Simulation summary

Formula & Symmetry & System & Theory & Remark & Result \\
\hline
triclinic O$_{12}$Sc$_{2}$Se$_{4}$Sr & P$\bar{1}$ & self-localized electron & r2SCAN & - & self-trapping energy 1.65 eV; depth of the level below the bottom of the conduction band 4.19 eV; structural distortion energy ΔE$_{dist}$ 2.54 eV; migration barrier 1.02 eV \\
half-Heusler NiSbY & - & self-localized electron & r2SCAN & no self-trapped carrier was found & self-trapping energy 0.00 eV \\
monoclinic Cu(C$_{4}$H$_{4}$N$_{2}$)(SCN) & P2$_{1}$ & self-localized electron & r2SCAN+rVV10 & - & self-trapping energy 0.25 eV; depth of the level below the bottom of the conduction band 0.60 eV; structural distortion energy ΔE$_{dist}$ 0.35 eV \\
rhombohedral octalithium plumbate (Li$_{8}$PbO$_{6}$) & R$\bar{3}$ & self-trapped hole polaron & r2SCAN & - & self-trapping energy 0.64 eV; level position above the VBM 1.79 eV; structural distortion energy ΔE$_{dist}$ 1.15 eV; migration barrier 0.16 eV \\
2H-silver aluminate & - & self-trapped hole polaron & r2SCAN & no self-trapped carrier was found & self-trapping energy 0.00 eV \\
monoclinic barium magnesium disilicate (Ba$_{2}$MgSi$_{2}$O$_{7}$) & C2/c & self-trapped hole polaron & r2SCAN & - & self-trapping energy 0.79 eV; level position above the VBM 2.14 eV; structural distortion energy ΔE$_{dist}$ 1.35 eV; migration barrier 0.27 eV \\
monoclinic AsSbSnZn & Cc & self-localized electron & r2SCAN+rVV10 & no self-trapped carrier was found & self-trapping energy 0.00 eV \\
hexagonal gallium iodate (Ga(IO$_{3}$)$_{3}$) & P6$_{3}$ & self-trapped hole polaron & r2SCAN & - & self-trapping energy 0.68 eV; level position above the VBM 2.04 eV; structural distortion energy ΔE$_{dist}$ 1.36 eV; migration barrier 0.31 eV \\
chalcopyrite CdSb$_{2}$Si & - & self-trapped hole polaron & r2SCAN+rVV10 & no self-trapped carrier was found & self-trapping energy 0.00 eV \\